Simulation summary

When monoclinic In3GaAlSb5 in Cm is calculated with PET-OMat-S+D3(BJ) (machine-learned potential), the conventional cell volume is 648.9 Å³ and the number of formula units Z is 2. When cubic HfPdAuGa in F-43m is calculated with r2SCAN, the volume of the conventional unit cell (16 atoms) is 271.8 Å³. When monoclinic Li2HgSiS3Se in Cm is calculated with r2SCAN, the cell volume is 342.1 Å³ and the number of formula units Z is 2. We ran PET-OMAD-S (machine-learned potential) on Y2Cu4Al3Ga in Amm2 and found that its volume of the conventional unit cell (20 atoms) is 337.8 Å³ and its volume per atom is 16.89 Å³. When monoclinic Ba3Sn2As4 in P2_1/c is calculated with LDA, the unit-cell volume (36 atoms) is 1136 Å³. We ran PBEsol on Cu2HgSnSe2STe in Cm and found that its cell volume V is 391.7 Å³ and its number of atoms in the cell is 16. We ran HSE06 on tetragonal CdZnOS in P4/nmm and found that its conventional cell volume (8 atoms) is 135.9 Å³. When orthorhombic Cr3GeC in Cmcm is calculated with PBEsol, the volume of the unit cell is 217.8 Å³ and the number of atoms in the cell is 20. When tetragonal PbZrO2Se in P4/mmm is calculated with LDA, the cell volume V (5 atoms) is 90.29 Å³ and the volume per atom is 18.06 Å³. When tetragonal Zr4Si4SeS3 in I4mm is calculated with PET-OMAD-S (machine-learned potential), the cell volume (24 atoms) is 405.9 Å³. When GaAl3SbPAs2 in Amm2 is calculated with PBEsol+D3, the volume of the unit cell is 373.6 Å³, the number of formula units Z is 2 and the volume per atom is 23.35 Å³. When tetragonal TaNbRu2 in P4mm is calculated with PBEsol, the volume of the conventional unit cell is 249.1 Å³ and the number of atoms in the cell is 16. We ran PBEsol on cubic NiCuAl2 in Fm-3m and found that its unit-cell volume is 195.6 Å³, its number of atoms in the cell is 16 and its volume per atom is 12.23 Å³. When tetragonal ZrSnTe4 in I-4 is calculated with PET-OMAD-S (machine-learned potential), the volume of the conventional unit cell is 427.3 Å³, the number of atoms in the cell is 12 and the volume per atom is 35.61 Å³. When triclinic C34H26Co2N8O10 in P-1 is calculated with r2SCAN+rVV10, the cell volume V (80 atoms) is 830.4 Å³ and the volume per atom is 10.38 Å³. When rhombohedral HfMoCN in R3m is calculated with AM05, the cell volume V (hexagonal axes, Z = 3) is 129.6 Å³. When monoclinic Ge5Si2C5 in Pm is calculated with PET-OMat-S (machine-learned potential), the conventional cell volume is 161.1 Å³ and the number of formula units Z is 1. When monoclinic CuAu in C2/m is calculated with r2SCAN, the cell volume is 350.2 Å³ and the number of atoms in the cell is 24. We ran r2SCAN on hexagonal Ca3LaAlAs4 in P-6m2 and found that its unit cell volume (Z = 2) is 482.9 Å³. When CdZnO2 in P3m1 is calculated with r2SCAN+D3(BJ), the volume of the conventional unit cell is 55.57 Å³, the number of atoms in the cell is 4 and the volume per atom is 13.89 Å³. We ran WC on hexagonal tantalum disilicide and found that its unit cell volume (9 atoms) is 130.1 Å³. We ran TM on In4AlP5 in R3m and found that its cell volume (hexagonal axes) is 729.0 Å³ and its number of formula units Z is 3. When orthorhombic hafnium monosilicide in Cmcm is calculated with PBE, the unit cell volume (Z = 4) is 160.9 Å³. When orthorhombic Pb2FeNbO6 in Amm2 is calculated with r2SCAN+U, the cell volume V is 543.2 Å³ and the number of atoms in the cell is 40.